Simulation summary

We ran DFT-r2SCAN on Cu$_3$PdSn$_4$Sr$_2$ (space group P$\bar{4}$m2) and found that its electrons per atom (filled shells, Pd 4d) is 9.4, its band centre from the Fermi level (filled shells, Pd 4d) is -3.25 eV, its electrons per atom (filled shells, Cu 3d) is 9.8, its band centre from the Fermi level (filled shells, Cu 3d) is -3.19 eV, its electrons per atom (filled shells, Sn 5s) is 1.6 and its band centre from the Fermi level (filled shells, Sn 5s) is -7.40 eV. When NiPdSnZr (space group F$\bar{4}$3m) is calculated with DFT-r2SCAN, the electrons per atom (filled shells, Zr 4d) is 3.1, the band centre from the Fermi level (filled shells, Zr 4d) is -2.82 eV, the electrons per atom (filled shells, Ni 3d) is 8.9, the band centre from the Fermi level (filled shells, Ni 3d) is -1.75 eV, the electrons per atom (filled shells, Pd 4d) is 9.3 and the band centre from the Fermi level (filled shells, Pd 4d) is -3.88 eV. When CCo$_2$ScSi (space group Cmcm) is calculated with DFT-r2SCAN, the electrons per atom (filled shells, C 2p) is 3.3 and the band centre from the Fermi level (filled shells, C 2p) is -4.54 eV. When cerium phosphate (space group P2$_1$/c) is calculated with r²SCAN+U, the electrons per atom (filled shells, O 2p) is 4.9 and the band centre from the valence band top (filled shells, O 2p) is -4.90 eV. We ran DFT-r2SCAN on Sc2Pt4GaSn (space group Amm2) and found that its electrons per atom (filled shells, Sc 3d) is 1.8, its band centre from the Fermi level (filled shells, Sc 3d) is -2.70 eV, its electrons per atom (filled shells, Pt 5d) is 9.0, its band centre from the Fermi level (filled shells, Pt 5d) is -3.52 eV, its electrons per atom (filled shells, Ga 4s) is 1.3 and its band centre from the Fermi level (filled shells, Ga 4s) is -6.85 eV. We ran DFT-r2SCAN on Ca$_2$Pt (space group P$\bar{6}$2m) and found that its electrons per atom (filled shells, Pt 5d) is 9.5 and its band centre from the Fermi level (filled shells, Pt 5d) is -2.99 eV. We ran r²SCAN+U on Mn$_2$O$_8$Ti$_3$ (space group C2/m) and found that its electrons per atom (filled shells, Mn 3d) is 5.1, its band centre from the valence band top (filled shells, Mn 3d) is -2.34 eV, its electrons per atom (filled shells, Ti 3d) is 1.9, its band centre from the valence band top (filled shells, Ti 3d) is -4.24 eV, its electrons per atom (filled shells, O 2p) is 5.0 and its band centre from the valence band top (filled shells, O 2p) is -3.52 eV. We ran DFT-r2SCAN on AgCuRhZn (space group F$\bar{4}$3m) and found that its electrons per atom (filled shells, Zn 3d) is 10 and its band centre from the Fermi level (filled shells, Zn 3d) is -7.38 eV.